Calculations on a-Ti$_{0.76}$La$_{0.24}$O$_{1.88}$ with r2SCAN+rVV10 (remark: a learned potential made the glass; this method failed its lab check; its conductivities tend to be low) yield a thermal conductivity at 300 K from Allen-Feldman theory of 0.952 W/m-K and a thermal diffusivity D at T = 300 K of 0.384 mm²/s. Calculations on holes in BaO$_2$Sn (P2$_1$/c) with HSE06+SOC yield a max. power factor/τ (T = 300 K) of 7.7 ×10¹⁰ W/(m K² s), a max. power factor/τ (T = 600 K) of 18 ×10¹⁰ W/(m K² s) and a max. power factor/τ (T = 900 K) of 28 ×10¹⁰ W/(m K² s). With r2SCAN+rVV10, we obtain for K$_2$Se$_2$Zn (Ibam) an energy spacing of the two uppermost valence bands of 0.00 eV. Calculations on Y2Mn2C3 (C2/m) with r²SCAN yield a mean Y Bader volume of 13.9 Å^3, a mean Mn Bader volume of 10.1 Å^3 and a mean C Bader volume of 13.9 Å^3. Calculations on the (0001) surface of YTi3Mo2Fe12 (P-62m) with r²SCAN yield a surface energy per unit area of 2.5 J/m^2. With r2SCAN with HSE06 band edges, we obtain for gadolinium replacing sodium (GdNa) in LuNaS$_2$ (R-3m) (at the defect's most favorable μ limit) (remark: further charges may be stable) a formation energy at the VBM for charge state +2 of -5.17 eV. Calculations on C34H22N6O14Zn4 (P-1) with r2SCAN+rVV10 yield a Zn 3d orbital occupancy per atom of 10, an occupied Zn 3d band centre relative to the VBM of -4.21 eV, a C 2p orbital occupancy per atom of 2.6, an occupied C 2p band centre relative to the VBM of -4.86 eV, an O 2p orbital occupancy per atom of 4.9 and an occupied O 2p band centre relative to the VBM of -3.09 eV. With r²SCAN, we obtain for NiZn$_2$ (Cmcm) (remark: metallic, and in good metals electrons carry most of the heat) a B/G ratio of 2.66, a longitudinal speed of sound of 5.02 km/s, a shear wave velocity of 2.51 km/s, a mean sound velocity v$_m$ of 2.82 km/s, a Debye temperature T$_D$ of 364 K and a glass limit of κ$_{lat}$ of 1.1 W/m-K. Calculations on Cs$_6$NiS$_8$Si$_2$ (P-1) with r2SCAN+rVV10 yield a closest Si–S contact distance of 2.10 Å, a closest Ni–S contact distance of 2.22 Å, a closest Cs–S contact distance of 3.32 Å and a closest Cs–Ni contact distance of 3.44 Å. With r2SCAN with HSE06 band edges, we obtain for Sm on Zn's site in Mg4ZnO5 (C2/m) (remark: further charges may be stable) a number of unpaired non-4f electrons (q = +1) of 0.00 and a number of unpaired non-4f electrons (q = 0) of 1. With r²SCAN, we obtain for Heusler AlCo$_2$V a bulk modulus B of 206 GPa. Calculations on Li on Sr's site in SrCaF4 (R-3m) with HSE06 (remark: further charges may be stable) yield a (-/0) acceptor level above the valence band of 1.46 eV and a (-/0) acceptor level below the conduction band of 7.58 eV. With r²SCAN, we obtain for KNa$_2$NpO$_4$ (Fmmm) a net magnetization of 0.0 μB per atom. With r²SCAN, we obtain for IrLaP$_2$Ru (P4/nmm) a mean atomic volume of 17 Å³ per atom. Calculations on AlMg$_{30}$MnO$_{32}$ (P4/mmm) with r2SCAN+U yield an E$_F$-referenced center of mass of the occupied Mn 3d partial DOS of -2.62 eV, an Al 3p orbital occupancy per atom of 0.7, an E$_F$-referenced center of mass of the occupied Al 3p partial DOS of -9.19 eV, an O 2p orbital occupancy per atom of 5.5 and an E$_F$-referenced center of mass of the occupied O 2p partial DOS of -7.40 eV. With r2SCAN+rVV10, we obtain for CaSeTeY (R3m) a reflectance at 450 nm of 18 %, a reflectance at 550 nm of 11 %, a reflectance at 633 nm of 10 % and a reflectance at 650 nm of 12 %. With r²SCAN, we obtain for LaS$_4$SrY$_2$ (P2/m) a worst-axis ρ$_{0λ}$ of 18.3 ×10⁻¹⁶ Ω m². With r²SCAN, we obtain for BaSrSi4O4N4 (P1) a computed direct gap E$_g$^dir of 4.91 eV. Calculations on AuI$_4$K (P2$_1$/c) with r2SCAN+rVV10 yield a bulk modulus B of 15 GPa. Calculations on TaO2Br (Cmcm) with r2SCAN+SOC yield a spin-splitting energy ΔE (VB) of 0.00 meV, a valence-band spin-splitting constant of 0.00 eV Å, a magnitude of the conduction-band spin splitting of 0.00 meV and a SOC-induced spin-splitting parameter α (conduction band) of 0.00 eV Å. With SCAN, we obtain for Ir$_2$RuTi (P4/mmm) an E$_f$ of -0.7 eV per atom. Calculations on an oxygen vacancy (VO) in HfO$_8$Zr$_3$ (I-42m) (Wyckoff position 8i (0.25, 0.25, 0.1)) with DD-RSH-CAM (remark: further charges may be stable) yield a (0/2+) transition level above the valence band of 5.14 eV and a (0/2+) transition level below the conduction band of 1.68 eV. Calculations on O$_3$ScV (Ibca) with r2SCAN+U yield a calculated density of 4.29 g/cc and an E$_{hull}$ (compound itself excluded from the hull) of 11 meV atom⁻¹. Calculations on AlNbO4 (P21212) (+0.5% biaxial strain in the (100) plane) with HSE06 yield a computed VBM–CBM gap of 3.8 eV. With r²SCAN, we obtain for AgHg3SbO6 (R-3c) a r2SCAN-calculated gap in the absence of spin-orbit effects of 1.18 eV. Calculations on O$_{16}$P$_4$Sm$_3$Tb (Cm) with r²SCAN yield an electron effective mass m* of 2.10 mₑ. Calculations on AsISr$_2$ (R-3m) (-1.5% axial strain in the [1-100] direction) with CHGNet 0.3.0+D3(BJ) (machine-learned potential) yield a frequency of the lowest Γ-point optical mode (negative values denote imaginary frequencies) of 71.18 cm⁻¹. Calculations on Ni$_2$PdSb$_6$ (P-31m) with r²SCAN yield a modulus of the palladium nuclear quadrupole coupling e²Qq/h of 53.8 MHz, a highest zero-field quadrupole resonance frequency of the Pd nuclei of 16.1 MHz, a principal EFG component V$_{zz}$ at the Sb site of 12.6 ×10²¹ V/m², a (V$_{xx}$ − V$_{yy}$)/V$_{zz}$ at the Sb site of 0.58, a modulus of the antimony nuclear quadrupole coupling e²Qq/h of 166 MHz and a highest zero-field quadrupole resonance frequency of the Sb nuclei of 47.0 MHz. Calculations on Br$_2$Cl$_2$Mn (C2/c) with HSE06 yield a magnitude of the largest Mn magnetic moment within atomic spheres of 3.77 μB and a magnitude of the largest Br magnetic moment within atomic spheres of 0.10 μB. Calculations on IrK$_3$O$_6$Sr$_2$ (C2/m) with r2SCAN shifted to the HSE06 gap yield a computed absorption onset relative to the band gap of 0.02 eV, a direct-transition absorption onset at α = 10 × 10⁴ cm⁻¹ of 1.74 eV, an optical absorption coefficient for vertical transitions at a wavelength of 589 nm of 0.84 per μm and an ideal PCE at 0.5 μm absorber thickness (direct transitions only) of 15.7 %. With rVV10, we obtain for BiSc$_3$Te$_6$ (R3m) a frequency of the lowest Γ-point optical mode (negative values denote imaginary frequencies) of 16.90 cm⁻¹. Calculations on chalcopyrite CdGeP$_2$ (-1.5% axial strain in the [001] direction) with PBEsol yield an energy relative to the unstrained structure of 0.893 meV atom⁻¹ and a uniaxial normal stress (compression negative) of -0.846 GPa.